Calculated properties

Within DFT-r2SCAN, Nb$_{4}$Sr$_{5}$O$_{15}$ [P-3c1] is found to have a volumetric mass density of 5.45 g/cc, a ΔE vs. competing phases of -20 meV per atom and an E$_{coh}$ per atom of 6.44 eV/atom. In experiments on Nb4Sr5O15 (phase not stated), the density is 5.49 g/cm³ (from XRD lattice parameters). Within r2SCAN+rVV10, URb$_{2}$As$_{2}$Se$_{6}$ [C2/m] is found to have a theoretical minimum direct band gap of 0.59 eV and a theoretical band-gap energy (incl. SOC) of 0.39 eV. Within DFT-r2SCAN, ZnRhMg$_{4}$ [I422] is found to have a volume of 18.5 Å3/atom. Within r2SCAN+rVV10, IrCaCsCl$_{6}$ [P312] is found to have an average atomic basin volume of cesium from Bader analysis of 38.6 Å³, an average atomic basin volume of calcium from Bader analysis of 13.1 Å³, an average atomic basin volume of iridium from Bader analysis of 15.0 Å³ and an average atomic basin volume of chlorine from Bader analysis of 31.4 Å³. Within DFT-r2SCAN, PdCa$_{2}$Si$_{3}$ [Fmmm] is found to have an elastic constant C$_{44}$ of 35.2 GPa, an elastic constant C$_{55}$ of 61.2 GPa and an elastic constant C$_{66}$ of 35.7 GPa. Within r2SCAN+SOC, Al$_{2}$In$_{6}$P$_{5}$As$_{3}$ [Cm] is found to have an enthalpy of formation of -0.45 eV/atom. Within r2SCAN+rVV10 with HSE06 band edges, the cubic MgAg(100)/tetragonal AgIn$_{5}$Se$_{8}$(001) interface (remark: this method failed a lab check: a barrier's change between two metals on one substrate) is found to have an n-type barrier height of 0.37 eV and a p-type barrier height of 0.82 eV. The (10-11) surface of Ti8CN4 [R-3m] (ending in half a plane of N over 4 Ti) was studied in DFT-r2SCAN, where its mean of the two principal surface stresses (tension positive) equals 0.6 N/m. FeTl$_{2}$Cl$_{3}$F [Immm] was studied in DFT-HSE06, where its magnitude of the largest Fe magnetic moment within atomic spheres equals 3.39 μ_B. NpY$_{2}$Na$_{2}$Se$_{6}$ [C2/m] was studied in r2SCAN+rVV10, where its average Na Bader charge equals 0.86 e, its average Y Bader charge equals 1.96 e, its average Np Bader charge equals 1.91 e and its average Se Bader charge equals -1.26 e. Sc$_{2}$CuAgS$_{4}$ [I-42m] was studied in DFT-PBEsol, where its enthalpy of formation equals -1.15 eV/atom. NbHfBa$_{2}$N$_{4}$ [P4mm] was studied in DFT-r2SCAN (remark: elastically unstable), where its elastic constant C$_{11}$ equals 138 GPa, its elastic constant C$_{12}$ equals 170 GPa, its elastic constant C$_{13}$ equals 74.2 GPa, its elastic constant C$_{33}$ equals 139 GPa, its elastic constant C$_{44}$ equals 33.0 GPa and its elastic constant C$_{66}$ equals 98.3 GPa. Within Stillinger-Weber (force field), Cd2TeS [P-4m2] is found to have a volume of 29.1 Å3/atom. The (110) surface of B2 AlIr was studied in DFT-r2SCAN, where its work function φ equals 5.10 eV. Within r2SCAN+rVV10, AgTl$_{2}$LiSe$_{2}$ [Ibam] is found to have an energy above hull (E$_{hull}$) of 15 meV per atom, an E$_{coh}$ per atom of 3.08 eV/atom, a volumetric mass density of 7.77 g/cc and a spin-orbit-corrected formation energy per atom of -0.555 eV/atom. Within HSE12s, TiNb2N [P4/nmm] (on the lattice of HfNb2N) is found to have a lowest optical phonon frequency at Γ (imaginary shown as negative) of 77.98 1/cm. PdAg2Au3 [P21/m] was studied in DFT-r2SCAN, where its interband contribution to ε$_{2}$ at 3 eV equals 8.1 and its interband contribution to ε$_{2}$ at 5 eV equals 4.6. Within r2SCAN with HSE06 band edges, a carbon dopant on a nitrogen site in chalcopyrite BeSiN$_{2}$ is found to have a free-to-bound emission linewidth at 300 K (electron capture in charge state 0) of 0.68 eV. A neutral vanadium-on-hafnium antisite defect in Ga$_{2}$V$_{3}$HfN$_{2}$ [P3m1] (32-atom supercell, referenced to the pure elements) was studied in r2SCAN-L (remark: doubtful: it includes the strain energy of another functional's geometry), where its ΔE$_{f}$ equals 0.33 eV. PdGaSn [F-43m] was studied in DFT-r2SCAN, where its Pd 4d electron count per atom (filled states) equals 9.3, its occupied Pd 4d band center relative to the Fermi level equals -3.91 eV, its Ga 4s electron count per atom (filled states) equals 1.2, its occupied Ga 4s band center relative to the Fermi level equals -6.29 eV, its Ga 4p electron count per atom (filled states) equals 2.0 and its occupied Ga 4p band center relative to the Fermi level equals -3.68 eV. Hf2Be17 [R-3m] was studied in DFT-r2SCAN, where its average Hf Bader charge equals 1.38 e. Within DFT-r2SCAN, HfH$_{2}$Te [R3m] is found to have a splitting of the top two valence bands of 0.80 eV. IrSbP [P21/c] (at 300 K) was studied in DFT-r2SCAN, where its median free path of the heat carriers equals 180 nm, its median group speed of heat-conducting phonon modes equals 2.8 km/s and its median phonon lifetime (heat-carrying modes) equals 59 ps. Within DFT-r2SCAN, Al$_{3}$Ag$_{7}$Y$_{2}$ [P2/m] is found to have an average Y Bader charge of 1.75 e, an average Ag Bader charge of -0.85 e and an average Al Bader charge of 0.82 e.